First-principles data

Within HSE06 hybrid DFT, Ca$_{2}$Sr$_{2}$SiGe in Imma (+1.5% (001) biaxial strain) is found to have a maximum distance from Ge to its first-shell neighbors of 3.128 angstrom and an ε$_{zz}$ (z normal to the (001) plane) of -1.278 %.
Co$_{2}$Ge in Pnma was studied in DFT (PBEsol), where its maximum distance from Ge to its first-shell neighbors equals 2.631 angstrom.